Sr5SnSe6 (C2/m) / r²SCAN+rVV10 / cell volume V (Z = 2): 719.0 Å³